DFT results

Within rigid-ion Morse (force field), ordered Ca₀.₅Sr₀.₅SnO₃ [P4/mmm] is found to have a unit cell volume (10 atoms) of 132.0 Å³.